Simulation summary

Task: estimate the r2SCAN result for Cu2GaAlS4 [I-4].
Answer: electron Fröhlich coupling constant 0.299, e⁻ polaron binding energy 14 meV, electron polaron mass 0.24 m_0, valence-band Fröhlich constant 0.607 and hole polaron binding energy 28 meV

Q: What does r2SCAN+rVV10 and r2SCAN give for zinc-blende InP [F-43m, cubic]?
A: The electron Fröhlich coupling constant is 0.120, the e⁻ polaron binding energy is 5.1 meV, the electron polaron mass is 0.080 m_0, the valence-band Fröhlich constant is 0.291, the hole polaron binding energy is 12 meV and the hole effective mass including the polaron correction is 0.52 m_0.

Task: estimate the r2SCAN result for tetragonal MgCu<sub>2</sub>SiS<sub>4</sub> [I-42m, tetragonal].
Answer: electron Fröhlich coupling constant 0.400, e⁻ polaron binding energy 19 meV, electron polaron mass 0.30 m_0, valence-band Fröhlich constant 0.781, hole polaron binding energy 37 meV and hole effective mass including the polaron correction 1.3 m_0

Task: estimate the r2SCAN+rVV10 and r2SCAN result for triclinic Mg<sub>3</sub>Si<sub>4</sub>O<sub>12</sub>H<sub>2</sub> [P-1, triclinic].
Answer: electron Fröhlich coupling constant 1.81, e⁻ polaron binding energy 176 meV, electron polaron mass 0.70 m_0 and average ħω_LO 95 meV